{"formula": "La3Ni4Sn4", "sg": "Immm", "xc": "DFT-r2SCAN", "lightness in the CIE L*a*b* color space": 71, "a*": 1, "CIELAB b*": 2, "C*": 2}